Computed values

r2SCAN gives Rb₂RhO₄ in C2/m a Rh–O nearest-neighbor distance of 1.78 Å and a Rb–O nearest-neighbor distance of 2.84 Å. r2SCAN gives TmNiSi2 in Cmcm a Ni–Si nearest-neighbor distance of 2.23 Å and a Tm–Si nearest-neighbor distance of 2.96 Å.